Q: What does r2SCAN+rVV10 give for trigonal RuKRbCl$_{6}$ [P312, #149]?
A: The field gradient Vzz (Cl) is 18.8 ×10²¹ V/m², the field gradient's asymmetry (Cl) is 0.24, the quadrupole coupling size (Cl) is 37.1 MHz and the highest NQR line (Cl) is 18.7 MHz.